Calculated properties

Within HSE06, C<sub>12</sub>H<sub>15</sub>Cl<sub>3</sub>NO<sub>5</sub>P (P2<sub>1</sub>) is found to have a calculated E<sub>g</sub> of 5.2 eV.
Within r²SCAN, Zr<sub>2</sub>PdSb<sub>3</sub> (P-4m2) is found to have an ε″ (interband, 0.5 eV) of 24, an ε″ (interband, 0.75 eV) of 32, an ε″ (interband, 1 eV) of 29, an ε″ (interband, 1.25 eV) of 19, an ε″ (interband, 1.5 eV) of 20 and an ε″ (interband, 2 eV) of 15.
FeRhNi<sub>4</sub> (Amm2) ((001) in-plane biaxial strain of +2%) was studied in PBEsol+DMFT, where its maximum long-time d-shell magnetic moment in the paramagnetic phase equals 2.626 μB and its maximum equal-time d-shell moment equals 2.833 μB.
Sr<sub>4</sub>In<sub>2</sub>Hg<sub>6</sub>Sn<sub>3</sub>Ge<sub>5</sub> (Fmm2) was studied in HISS, where its atomic volume equals 26 Å³ per atom.
alpha-PbO2-type MnF<sub>2</sub> was studied in r2SCAN+U, where its average on-site force constant of Mn equals 164 N/m and its average on-site force constant of F equals 93 N/m.
Within r²SCAN, Pb<sub>4</sub>SSe<sub>2</sub>Te (P4/mmm) is found to have a lowest optical phonon frequency at Γ (imaginary shown as negative) of -70.10 cm^-1.
Within r2SCAN+U, KY<sub>2</sub>MnO<sub>5</sub> (Immm) is found to have an energy above the convex hull of 32 meV atom⁻¹ and a calculated density of 4.82 g/cm^3.
Within PBEsol+SOC, MgReS<sub>4</sub> (Cmmm) is found to have a D(E) averaged from about 0.2 eV below to about 0.2 eV above E<sub>F</sub> of 0.626 states/eV per atom, a maximum site-projected spin moment of 0.576 μB and a maximum absolute local orbital moment of 0.069 μB.
LiFeP (P4/nmm) was studied in r²SCAN, where its ρλ figure of merit along the worst transport axis equals 142 ×10⁻¹⁶ Ω m².
Sr<sub>2</sub>MnMoO<sub>6</sub> (I4/m) was studied in HSE06, where its electronic dielectric constant equals 5.54, its n equals 2.35, its birefringence Δn equals 0.288, its normal-incidence reflectance below the band gap equals 0.163 and its α<sub>el</sub> equals 17.8 Å³ per formula unit.
Within r2SCAN+U, Ca2FeNb2O8 (C2/c) is found to have a bulk/shear modulus ratio of 2.65, a speed of longitudinal sound waves of 5.98 km/s, a transverse sound velocity of 3.00 km/s, a v<sub>m</sub> of 3.36 km/s, a Debye temperature of 432 K and a theoretical minimum κ<sub>L</sub> of 1.2 W/(m K).
Within HISS, orthorhombic SiSe<sub>2</sub> (after r2SCAN+rVV10 structural relaxation) is found to have a calculated E<sub>g</sub> of 3.0 eV. As measured, SiSe2 (phase not stated) has a band gap of 2.4 eV.
Within rev-vdW-DF2, Al6IrRuFe4 (I4/mmm) is found to have a magnetic moment of 0.2 μ_B/atom.
Within r2SCAN+rVV10, CaMg<sub>5</sub>Sb<sub>4</sub> (P-3m1) is found to have an electric field gradient V<sub>zz</sub> at Ca of -0.04 ×10²¹ V/m², an EFG asymmetry (Ca) of 0.00, an absolute value of eQV_zz/h at the calcium nucleus of 0.039 MHz and a highest ν<sub>NQR</sub>(Ca) of 0.008 MHz.
Within r²SCAN, CaIrP (I4<sub>1</sub>md) is found to have an electric field gradient V<sub>zz</sub> at Ca of 1.32 ×10²¹ V/m², an EFG asymmetry (Ca) of 0.93, an absolute value of eQV_zz/h at the calcium nucleus of 1.30 MHz, a highest ν<sub>NQR</sub>(Ca) of 0.253 MHz, an electric field gradient V<sub>zz</sub> at P of 2.23 ×10²¹ V/m² and an EFG asymmetry (P) of 0.38.
Within r²SCAN, Gd3Cu4Ge4 (Immm) is found to have a largest spin magnetic moment in an atom-centered sphere of 7.09 μB.
AgCuAl<sub>2</sub>S<sub>4</sub> (I-42m) was studied in r²SCAN, where its calculated density equals 3.735 g/cm^3, its average nearest-neighbour interatomic distance equals 2.310 angstrom, its a equals 5.302 angstrom, its unit cell dimension c equals 11.19 angstrom and its avg. NN distance at the S site (4 neighbors) equals 2.343 angstrom.
Within HSE06, a defect pair of a Cl atom occupying a S lattice site and a Cl atom occupying a S lattice site in zinc blende ZnS is found to have a metastable ε(2+/+) − E<sub>v</sub> of 2.99 eV and a metastable E<sub>c</sub> − ε(2+/+) of 0.38 eV.
Within r²SCAN, Y<sub>6</sub>Rh<sub>2</sub>N (P2<sub>1</sub>/c) is found to have an atomic volume of 24 Å³ per atom.
Within r2SCAN with spin–orbit coupling, electrons in Ba<sub>2</sub>Zn<sub>2</sub>P<sub>2</sub>O (C2/m) is found to have a maximum power factor divided by relaxation time at 300 K of 3.5 ×10¹⁰ W/(m K² s), a maximum power factor divided by relaxation time at 600 K of 9.4 ×10¹⁰ W/(m K² s) and a maximum power factor divided by relaxation time at 900 K of 17 ×10¹⁰ W/(m K² s).
Ba<sub>2</sub>PdSb<sub>2</sub> (C2/m) was studied in HSE06, where its calculated band gap including spin-orbit coupling equals 0.00 eV.
YAuTe<sub>2</sub> (Amm2) was studied in r2SCAN with spin–orbit coupling (remark: The undoped crystal's own electrons and holes change the coefficient by 10 μV/K or more up to 10²¹ per cm³ at 300 K, up to 10²¹ at 600 K and up to 10²¹ at 900 K, and the second set's often at heavier doping and lower temperature too. Those values, of which some even have their sign reversed, hang on the overlap, and on giving electrons and holes the same relaxation time. r2SCAN can close a real gap. HSE06 gives these bands no gap), where its undoped Seebeck coefficient at 300 K equals -1 uV/K, its undoped Seebeck coefficient at 600 K equals -3 uV/K and its undoped Seebeck coefficient at 900 K equals -4 uV/K.
Within r²SCAN, BaMgGaGe<sub>2</sub> (I-4m2) is found to have an elastic shear modulus of 23.1 GPa, a Young's modulus of elasticity of 59.7 GPa, a Poisson ratio (ν) of 0.29, a calculated density of 5.23 g/cm^3, a modulus of hydrostatic compression of 47.2 GPa and a universal elastic anisotropy (A<sub>U</sub>) of 1.2.
Within r2SCAN+rVV10, VOF3 (P1) is found to have an energy above the convex hull of 16 meV atom⁻¹, an E<sub>coh</sub> of 4.96 eV/atom and a calculated density of 3.41 g/cm^3. As measured, VOF3 (phase not stated) has a density of 2.459 g/cm³ (293 K, pycnometry).